Simulation summary

1. ordered Sn0.25Ge0.125Si0.625 (space group P3m1), under biaxial strain of -0.8% in the (0001) plane: r²SCAN strain normal to the (0001) plane 0.273 %
2. ordered Mg0.5Cd0.25Zn0.25S (space group P3m1), under biaxial strain of +2.4% in the (0001) plane: HSE06 strain normal to the (0001) plane -1.908 %
3. As2In5N2P (space group R3m), under biaxial strain of +0.8% in the (0001) plane: r²SCAN strain normal to the (0001) plane -0.511 %
4. Cd4S5Te2Zn3 (space group R3m), under biaxial strain of +0.5% in the (0001) plane: r²SCAN strain normal to the (0001) plane -0.353 %
5. Al2As3Ga4Sb3 (space group P3m1), under biaxial strain of -3% in the (0001) plane: r²SCAN strain normal to the (0001) plane 1.381 %